tetragonal Zr2Zn2Al (space group P4/mbm) / r²SCAN / quadrupole coupling size (Zn) 13.9 MHz / highest NQR line (Zn) 3.80 MHz / field gradient Vzz (Al) 0.70 ×10²¹ V/m² / field gradient's asymmetry (Al) 0.00 / quadrupole coupling size (Al) 2.47 MHz / highest NQR line (Al) 0.741 MHz
antifluorite magnesium germanide (space group Fm-3m), As-on-Ge substitution (As_{Ge}), at the defect's most favorable μ limit / r2SCAN with HSE06 band edges / formation energy with Fermi level in mid gap -0.01 eV
orthorhombic BaCu2GeS4 (space group I222) / LDA / energy of formation -0.87 eV/atom
orthorhombic Lu5Ni2In4 (space group Pbam) / r²SCAN / field gradient Vzz (Ni) 4.25 ×10²¹ V/m² / field gradient's asymmetry (Ni) 0.33 / quadrupole coupling size (Ni) 16.6 MHz / highest NQR line (Ni) 8.47 MHz
monoclinic IrSbP (space group P21/c) / r²SCAN / bulk over shear modulus 1.50 / longitudinal sound speed 5.52 km/s / transverse sound speed 3.27 km/s / mean sound speed 3.63 km/s / Debye temperature 407 K / minimum lattice thermal conductivity 0.95 W/(m K)
cubic dicobalt silicide (space group Fm-3m) / GGA-PBEsol (remark: doubtful) / net moment 0.12 μB/atom
triclinic Li6Zr6HCl18 (space group P1) / r²SCAN (remark: without LO-TO splitting) / top optical phonon 814 cm-1
rhombohedral potassium hexahydroxoplumbate(IV) (space group R-3), free carriers (electrons) / HSE06 with spin–orbit coupling / Seebeck coefficient at 300 K (doping 1e+18 per cm³) -402 μV/K / Seebeck coefficient at 300 K (doping 1e+19 per cm³) -212 μV/K / Seebeck coefficient at 300 K (doping 1e+20 per cm³) -68 μV/K